Simulation summary

A neutral O interstitial in TlGeVCl6 [P312] (27-atom cell, from the pure elements) was studied in DFT (PBEsol), where its defect formation energy equals -0.21 eV.
The point defect V_O⁰ (site 2 of 4) in NaLaTi2O6 (sodium lanthanum titanate) [Pmn2_1] (40-atom supercell, elemental reference states) was studied in r2SCAN meta-GGA, where its defect formation energy equals 5.65 eV.
The point defect Ca_i⁰ in CaMn2NAs [Cmcm] (30-atom supercell, elemental reference states) was studied in SevenNet-0 (machine-learned potential), where its defect formation energy equals 2.78 eV.
Within DFT (PBEsol), the point defect V_La⁰ (14-fold site) in intermetallic La3Pd [Cmcm] (24-atom supercell, Pd-rich conditions) is found to have a defect formation energy of 1.34 eV.
A neutral C vacancy in Ti4SiC2Sb [P-6m2] (32-atom cell, from the pure elements) was studied in PET-OMat-S (machine-learned potential), where its defect formation energy equals 2.80 eV.
The point defect V_Sb⁰ (next to 2 Al and 2 In) in ordered In0.6Al0.4As0.2Sb0.8 [C2] (30-atom supercell, elemental reference states) was studied in r2SCAN meta-GGA, where its defect formation energy equals 3.26 eV.
Within DFT (PBEsol), the point defect Ge_i⁰ in CaCoNiGe2 (calcium cobalt nickel germanide) [I-4m2] (25-atom supercell, elemental reference states) is found to have a defect formation energy of 2.86 eV.
The point defect V_Ni⁰ in MoNiP8 (molybdenum nickel phosphide) [P-31c] (Ni-rich regime) was studied in r2SCAN meta-GGA, where its defect formation energy equals 3.97 eV.
The point defect Au_Zn⁰ in intermetallic Ni2AuZn [P4/mmm] (32-atom supercell, elemental reference states) was studied in r2SCAN meta-GGA, where its defect formation energy equals 1.17 eV.
The point defect V_Ga⁰ (site 5 of 5) in InGa5N5Sb [P3m1] (36-atom supercell, elemental reference states) was studied in DFT (PBEsol), where its defect formation energy equals 5.62 eV.
Within r2SCAN meta-GGA, the point defect V_La⁰ (next to 3 As, 2 Bi and 1 Sb) in La4As2SbBi [P2/m] (32-atom supercell, elemental reference states) is found to have a defect formation energy of 6.08 eV.
The point defect V_Ru⁰ (5-fold site) in Zr2Ru12Si7 (zirconium ruthenium silicide) [P-6] (42-atom supercell, elemental reference states) was studied in PET-MAD-S 1.6 (machine-learned potential), where its defect formation energy equals 1.73 eV.
Within DFT (PBEsol), a neutral Rh vacancy in Nb2Ir9Rh [P4/mmm] (48-atom cell, from the pure elements) is found to have a defect formation energy of 1.71 eV.
Within PET-OMat-S (machine-learned potential), the point defect P_Ga⁰ (site 4 of 5) in Ga5Al2P7 (gallium aluminum phosphide) [R3m] (42-atom supercell, elemental reference states) is found to have a defect formation energy of 2.59 eV.
Within r2SCAN meta-GGA, a neutral O vacancy in SrNb6O16 [Amm2] (site 4d at 0 0.19 0.59, O-rich) (remark: Another defect let the crystal relax to a form that is 4 meV per atom lower, so the crystal is unstable at 0 K, and these numbers are for the undistorted form) is found to have a defect formation energy of 3.60 eV.
Within r2SCAN meta-GGA, a neutral Sn vacancy in BaSn(PO4)2 [C2/m] (Sn-rich) is found to have a defect formation energy of 12.40 eV.